Simulation summary

According to r2SCAN+U, BaFe₂O₁₄P₄ [C2/c] has a stiffness matrix element C11 of 178 GPa, a stiffness matrix element C12 of 38.0 GPa, a stiffness matrix element C13 of 35.3 GPa, a stiffness matrix element C22 of 129 GPa, a stiffness matrix element C23 of 16.1 GPa and a stiffness matrix element C33 of 109 GPa.
According to r2SCAN+rVV10, BaBr₄ [P1̄] has an energy spacing of the two uppermost valence bands of 0.20 eV.
According to r²SCAN, Pt2PdSn [P4/mmm] has a width of the hyperbolic frequency range of 0.00 eV and an average imaginary part of the interband relative permittivity (800–2500 nm) of 28.
At the r2SCAN+rVV10 level, BaSrZrWO4N2 [Cc] shows a total magnetic moment per atom of 0.00 μB per atom.
According to HSE06, a (100)-oriented CaMoO₆Sr₂ surface [Pmmn] (top layer 2 O, then Sr₂CaMoO₂, from the bulk band edges) has a valence band maximum below the vacuum level of 6.84 eV.
At the r²SCAN level, MgSrZn₁₁ [C2/m] shows a Vzz(Sr) of 2.09 ×10²¹ V/m², a quadrupole asymmetry parameter for strontium of 0.05, a magnitude of e²qQ/h at the Sr site of 15.4 MHz, a highest-frequency Sr NQR line of 2.57 MHz, a Vzz(Mg) of -0.54 ×10²¹ V/m² and a quadrupole asymmetry parameter for magnesium of 0.01.
At the r²SCAN level, a (110)-oriented CeI₄Sr surface [C2/c] (top layer SrI, then I) shows a tensile surface stress τ averaged over in-plane directions of 0.2 N/m.
According to r²SCAN, GeMgSe₃Zn [P3m1] (0.5 GPa) has a calculated energy gap of 0.24 eV.
According to r²SCAN, AgGaMgY [F4̄3m] has a V/N of 20.6 A^3/atom.
According to PBEsol, AgInO₈Te₂ [C2/m] (lattice parameters set to AgInSe₂O₈ values) has an electronic density of states near the Fermi level (within about 0.4 eV) of 0.218 states/eV per atom.
According to r²SCAN, Al₂Mg₇Zn₂ [C2/m] has a magnitude of e²qQ/h at the Al site of 3.69 MHz and a highest-frequency Al NQR line of 1.04 MHz.
According to r²SCAN, EuGa₃Ni₂ [Cmcm] has a calculated energy gap of 0.00 eV.